DFT results

crystal & space group & functional & result \\
\hline
Y₅Te₄S & I4/mmm, #139 & r2SCAN+rVV10 & unit cell volume 548.8 Å³; number of atoms in the cell 20 \\
CoCrSi₂ & P2₁, #4 & DFT (PBE) & unit cell volume (8 atoms) 92.62 Å³ \\
Ta4SiTe4 & Pbam & r2SCAN+rVV10 & unit cell volume (36 atoms) 942.5 Å³ \\
CaV₂F₆ & Fddd, #70 & r2SCAN meta-GGA & cell volume 969.8 Å³; number of formula units Z 8; volume per atom 13.47 Å³ \\
NaAl₃P₂S₂ & P4̄m2, #115 & r2SCANh & unit cell volume (Z = 1) 174.2 Å³ \\
NdScSi & I4/mmm, #139 & r2SCAN meta-GGA & cell volume V 293.9 Å³; number of formula units Z 4 \\
ScMgNi₄ & R3̄m, #166 & DFT (PBE) & volume of the unit cell (hexagonal axes) 486.7 Å³; number of atoms in the cell 36 \\
Fr₂AgTaS₄ & Fddd, #70 & r2SCAN+rVV10 & cell volume (Z = 8) 2119 Å³; volume per atom 33.11 Å³ \\